First-principles data

1. CuThAsP (space group P4/nmm): r2SCAN meta-GGA D_calc 8.69 g/cm^3, formation energy with respect to competing phases 64 meV per atom, E_coh 4.98 eV per atom, Fermi-level density of states 0.30 per eV per atom
2. MgZrIn2 (space group P4/mmm): r2SCAN meta-GGA D_calc 6.47 g/cm^3, E_coh 3.29 eV per atom, Fermi-level density of states 0.51 per eV per atom
3. YLu2S4 (space group Cmmm): r2SCAN meta-GGA D_calc 5.98 g/cm^3, formation energy with respect to competing phases 39 meV per atom, E_coh 5.80 eV per atom, Fermi-level density of states 0.21 per eV per atom
4. ordered Rb0.5Li0.5Br (space group Cmcm): r2SCAN meta-GGA heat of formation -1.87 eV per atom
5. KCo2SeS (space group I4mm): r2SCAN meta-GGA cell volume per atom 19.6 Å^3/atom
6. Zr3Pb2Rb4O7 (space group P-1): r2SCAN meta-GGA net spin moment 0.00 μB per atom
7. POBr9 (space group P6_3): r²SCAN+D4 with independent particles and HSE06's gap polarization-dependent absorption edge shift 0.25 eV
8. Co4SrLiSi4 (space group P4/mmm): r2SCAN meta-GGA net spin moment 0.00 μB per atom
9. La2CuO4 (space group Cmce): r2SCAN meta-GGA D_calc 7.07 g/cm^3, formation energy with respect to competing phases 25 meV per atom, E_coh 6.15 eV per atom [measured: density 7.03 g/cm³ (single crystal, annealed in N2)]
10. Bi5Br9F6 (space group P31m): DFT (PBE) heat of formation -1.39 eV per atom
11. lutetium tantalate (LuTaO4) (space group Pc): HSE06 hybrid DFT calculated minimum direct energy gap 5.321 eV
12. Zn4PdLaSi2 (space group P4/mmm): r2SCAN meta-GGA modulus of rigidity 40 GPa, E-modulus 106 GPa